First-principles data

With MACE-MPA-0 (machine-learned potential), we obtain for tetragonal ordered Zr0.5Ti1.5Mn (P4/mmm) an incompressibility of 125 GPa.
Calculations on substitutional Zr on the Y site (Zr_Y) in monoclinic BaKO7Si2Y (P21/c) with r2SCAN with HSE06 band edges yield a no. of unpaired electrons for defect charge +1 of 0.00 and a no. of unpaired electrons for defect charge 0 of 1.
With r2SCAN+rVV10, we obtain for Ag4I3Br (I-42m) a dE_g/dP of -10.5 meV/GPa, a calculated band-gap deformation potential dE_g/d ln V of 0.35 eV, a calculated V(∂Eg^dir/∂V) of 0.35 eV and a bulk modulus of 33.1 GPa.
With HSE06 hybrid DFT, we obtain for Si substituting for As (site 2 of 2) in Nb4AsP3 (Cm) (1 in 4) an electronic density of states near the Fermi level (within about 0.4 eV) of 0.205 states/eV per atom.